DFT results

| formula | symmetry | functional | result |
|---|---|---|---|
| VPd3Cu2 | P4/mmm | DFT (r2SCAN) | plasma frequency 4.01 eV; rms Fermi velocity 3.58 ×10⁵ m/s; resistivity times mean free path 12.3 ×10⁻¹⁶ Ω m²; lowest plasma frequency 2.95 eV; highest plasma frequency 4.44 eV; resistivity times mean free path along best axis 9.90 ×10⁻¹⁶ Ω m² |
| YPt4Cu | F-43m | DFT (r2SCAN) | plasma frequency 5.08 eV; rms Fermi velocity 5.09 ×10⁵ m/s; resistivity times mean free path 11.2 ×10⁻¹⁶ Ω m² |
| CeRuSn | C2/m | DFT (r2SCAN) | plasma frequency 1.55 eV; rms Fermi velocity 1.89 ×10⁵ m/s; resistivity times mean free path 41.0 ×10⁻¹⁶ Ω m²; lowest plasma frequency 1.19 eV; highest plasma frequency 1.81 eV; resistivity times mean free path along best axis 32.1 ×10⁻¹⁶ Ω m² |
| SrPa2Se5 | I4/mcm | r2SCAN+rVV10 | plasma frequency 0.70 eV; rms Fermi velocity 1.14 ×10⁵ m/s; resistivity times mean free path 119 ×10⁻¹⁶ Ω m²; lowest plasma frequency 0.45 eV; highest plasma frequency 0.79 eV; resistivity times mean free path along best axis 93.8 ×10⁻¹⁶ Ω m² |
| La2PSe | Pmmn | r2SCAN+rVV10 | plasma frequency 3.85 eV; rms Fermi velocity 6.60 ×10⁵ m/s; resistivity times mean free path 22.7 ×10⁻¹⁶ Ω m²; lowest plasma frequency 3.11 eV; highest plasma frequency 4.41 eV; resistivity times mean free path along best axis 18.1 ×10⁻¹⁶ Ω m² |
| YIrBN | P4/nmm | DFT (r2SCAN) | plasma frequency 3.15 eV; rms Fermi velocity 6.01 ×10⁵ m/s; resistivity times mean free path 31.4 ×10⁻¹⁶ Ω m²; lowest plasma frequency 3.04 eV; highest plasma frequency 3.21 eV; resistivity times mean free path along best axis 28.6 ×10⁻¹⁶ Ω m² |
| LaPdGe | P-6m2 | DFT (r2SCAN) | plasma frequency 3.83 eV; rms Fermi velocity 4.26 ×10⁵ m/s; resistivity times mean free path 16.7 ×10⁻¹⁶ Ω m²; lowest plasma frequency 3.67 eV; highest plasma frequency 4.12 eV; resistivity times mean free path along best axis 12.3 ×10⁻¹⁶ Ω m² |
| Y3Fe2 | P4/mbm | DFT (r2SCAN) | plasma frequency 1.98 eV; rms Fermi velocity 1.83 ×10⁵ m/s; resistivity times mean free path 27.1 ×10⁻¹⁶ Ω m²; lowest plasma frequency 1.92 eV; highest plasma frequency 2.00 eV; resistivity times mean free path along best axis 26.6 ×10⁻¹⁶ Ω m² |
| LaNi2Ge2 | P4/nmm | DFT (r2SCAN) | plasma frequency 4.35 eV; rms Fermi velocity 4.32 ×10⁵ m/s; resistivity times mean free path 11.8 ×10⁻¹⁶ Ω m²; lowest plasma frequency 3.23 eV; highest plasma frequency 4.82 eV; resistivity times mean free path along best axis 9.61 ×10⁻¹⁶ Ω m² |
| Sr2Zn3AlSn4 | P-4m2 | DFT (r2SCAN) | plasma frequency 4.58 eV; rms Fermi velocity 9.87 ×10⁵ m/s; resistivity times mean free path 26.5 ×10⁻¹⁶ Ω m²; lowest plasma frequency 0.83 eV; highest plasma frequency 5.58 eV; resistivity times mean free path along best axis 18.0 ×10⁻¹⁶ Ω m² |
| PdTeSe2 | P2/c | DFT (r2SCAN) | plasma frequency 4.49 eV; rms Fermi velocity 6.06 ×10⁵ m/s; resistivity times mean free path 16.3 ×10⁻¹⁶ Ω m²; lowest plasma frequency 3.47 eV; highest plasma frequency 5.56 eV; resistivity times mean free path along best axis 11.8 ×10⁻¹⁶ Ω m² |
| Ca2LaGa6 | P6/mmm | DFT (r2SCAN) | plasma frequency 2.88 eV; rms Fermi velocity 4.70 ×10⁵ m/s; resistivity times mean free path 30.4 ×10⁻¹⁶ Ω m²; lowest plasma frequency 2.86 eV; highest plasma frequency 2.92 eV; resistivity times mean free path along best axis 26.8 ×10⁻¹⁶ Ω m² |
| Zr6Co2Zn | Immm | DFT (r2SCAN) | plasma frequency 1.79 eV; rms Fermi velocity 1.55 ×10⁵ m/s; resistivity times mean free path 26.3 ×10⁻¹⁶ Ω m²; lowest plasma frequency 1.54 eV; highest plasma frequency 1.95 eV; resistivity times mean free path along best axis 23.5 ×10⁻¹⁶ Ω m² |
| Zr2Mn5AlB2 | P4/mbm | DFT (r2SCAN) | plasma frequency 2.70 eV; rms Fermi velocity 2.59 ×10⁵ m/s; resistivity times mean free path 22.5 ×10⁻¹⁶ Ω m²; lowest plasma frequency 1.66 eV; highest plasma frequency 4.03 eV; resistivity times mean free path along best axis 11.6 ×10⁻¹⁶ Ω m² |
| YO | R-3m | DFT (r2SCAN) | plasma frequency 2.07 eV; rms Fermi velocity 4.16 ×10⁵ m/s; resistivity times mean free path 51.5 ×10⁻¹⁶ Ω m²; lowest plasma frequency 0.73 eV; highest plasma frequency 2.48 eV; resistivity times mean free path along best axis 36.4 ×10⁻¹⁶ Ω m² |
| Hf2Mo3Si4 | P2_1/c | DFT (r2SCAN) | plasma frequency 2.75 eV; rms Fermi velocity 2.71 ×10⁵ m/s; resistivity times mean free path 19.2 ×10⁻¹⁶ Ω m²; lowest plasma frequency 2.48 eV; highest plasma frequency 2.89 eV; resistivity times mean free path along best axis 17.2 ×10⁻¹⁶ Ω m² |